LaAgSn<sub>2</sub>Te<sub>4</sub> (space group P2/m, #10) / r2SCAN+rVV10 / rate of change of the band gap with pressure -73.6 meV/GPa / calculated band-gap deformation potential dE_g/d ln V 3.51 eV / calculated logarithmic volume derivative of the minimum direct bandgap 3.33 eV / bulk modulus 47.7 GPa
C<sub>9</sub>H<sub>10</sub>BF<sub>3</sub>N<sub>3</sub>P (space group P2<sub>1</sub>, #4) / r2SCAN+rVV10 / rate of change of the band gap with pressure -195 meV/GPa / calculated band-gap deformation potential dE_g/d ln V 2.26 eV / calculated logarithmic volume derivative of the minimum direct bandgap 2.16 eV / bulk modulus 11.6 GPa
Ca<sub>4</sub>PdN<sub>2</sub> (space group Cmcm, #63) / r2SCAN / rate of change of the band gap with pressure 9.2 meV/GPa / calculated band-gap deformation potential dE_g/d ln V -0.61 eV / calculated logarithmic volume derivative of the minimum direct bandgap -0.64 eV / bulk modulus 66.1 GPa
KSn<sub>2</sub>I<sub>5</sub> (space group I4/mcm, #140) / r2SCAN+rVV10 / rate of change of the band gap with pressure -85.0 meV/GPa / calculated band-gap deformation potential dE_g/d ln V 1.19 eV / calculated logarithmic volume derivative of the minimum direct bandgap 2.87 eV / bulk modulus 14.0 GPa
AgBiPtS3 (space group P212121) / r2SCAN / rate of change of the band gap with pressure 39.7 meV/GPa / calculated band-gap deformation potential dE_g/d ln V -1.56 eV / bulk modulus 39.2 GPa
Y<sub>3</sub>InO<sub>6</sub> (space group R-3, #148) / r2SCAN / rate of change of the band gap with pressure 38.4 meV/GPa / calculated band-gap deformation potential dE_g/d ln V -5.85 eV / calculated logarithmic volume derivative of the minimum direct bandgap -5.81 eV / bulk modulus 153 GPa
SrLaMgNbO<sub>6</sub> (space group I-4, #82) / r2SCAN / rate of change of the band gap with pressure 11.9 meV/GPa / calculated band-gap deformation potential dE_g/d ln V -1.80 eV / calculated logarithmic volume derivative of the minimum direct bandgap -2.02 eV / bulk modulus 152 GPa
YMnAlS4 (space group Imma) / r2SCAN / rate of change of the band gap with pressure -30.5 meV/GPa / calculated band-gap deformation potential dE_g/d ln V 2.43 eV / calculated logarithmic volume derivative of the minimum direct bandgap 2.43 eV / d(log moment)/d(log volume) 0.13 / bulk modulus 79.6 GPa